Calculated properties

YNiGa₂Al₂ (Cmcm, #63) by r2SCAN meta-GGA → unit cell volume 407.0 Å³, number of formula units Z 4
YPtGe (Pmmn, #59) by r2SCAN meta-GGA → unit cell volume (24 atoms) 465.1 Å³
Fe₄As₂O₉ (P2₁/c, #14) by PBE+U → unit cell volume 402.0 Å³, number of formula units Z 2
Ni₃Zn₂Al (P3̄m1, #164) by r2SCAN meta-GGA → unit cell volume 69.72 Å³, number of formula units Z 1, volume per atom 11.62 Å³
Au₂AgZn (R3̄m, #166) by DFT (PBEsol) → unit cell volume (hexagonal axes) 194.9 Å³, number of atoms in the cell 12
PtIn2 (Fm-3m) by revPBE → unit cell volume 275.1 Å³, number of atoms in the cell 12, volume per atom 22.93 Å³
Ir₃Pd₅ (P4/mmm, #123) by PET-MAD-S 1.6 (machine-learned potential) → unit cell volume 116.4 Å³, number of formula units Z 1, volume per atom 14.55 Å³
TiSn3S4Se4 (C2/m) by DFT (PBEsol) → unit cell volume (24 atoms) 571.0 Å³, volume per atom 23.79 Å³
ScGaB2N4 (P-42m) by DFT (PBEsol) → unit cell volume 71.27 Å³, number of formula units Z 1
NaCl-type calcium monoselenide by DFT (PBE) → unit cell volume 212.0 Å³, number of formula units Z 4, volume per atom 26.51 Å³
SnCSi₆ (R3m, #160) by SevenNet-l3i5 (machine-learned potential) → unit cell volume (hexagonal axes) 460.9 Å³, number of formula units Z 3
MgCu₄P₂ (P4₂/mnm, #136) by r2SCAN meta-GGA → unit cell volume 189.4 Å³, number of atoms in the cell 14, volume per atom 13.53 Å³
HfVNiSi₂ (I4̄m2, #119) by MACE-MPA-0 (machine-learned potential) → unit cell volume (10 atoms) 145.6 Å³
ullmannite-type IrBiTe by DFT (PBEsol) → unit cell volume 277.1 Å³, number of atoms in the cell 12, volume per atom 23.09 Å³
lead manganite (R3̄c, #167) by r²SCAN+U+rVV10 → unit cell volume (hexagonal axes) 343.2 Å³, number of atoms in the cell 30
magnesium germanium diphosphide (I4̄2d, #122) by PET-OMat-S (machine-learned potential) → unit cell volume 361.2 Å³, number of formula units Z 4
RhCo (Imma) by SevenNet-l3i5 (machine-learned potential) → unit cell volume 199.9 Å³, number of atoms in the cell 16
Ag₂PbSTe₂ (Cmc2₁, #36) by DFT (PBEsol) → unit cell volume (24 atoms) 725.3 Å³
Ca7Ta16PoO48 (I-42m) by r²SCANh → unit cell volume 1869 Å³, number of atoms in the cell 144
CsCl (P63/mmc) by PBE+D3 → unit cell volume 216.1 Å³, number of formula units Z 2
GdSI (Pmmn, #59) by r²SCAN+D4 → unit cell volume (Z = 2) 214.0 Å³, volume per atom 35.67 Å³
Fe₂Co₂Al (R3̄m, #166) by EAM (force field) → unit cell volume (hexagonal axes) 181.1 Å³, number of atoms in the cell 15
HfV₂Mn₃ (P4/mmm, #123) by r2SCAN meta-GGA → unit cell volume 90.00 Å³, number of formula units Z 1, volume per atom 15.00 Å³
hexagonal iron monogermanide by PET-OMat-S (machine-learned potential) → unit cell volume 86.43 Å³, number of formula units Z 3, volume per atom 14.41 Å³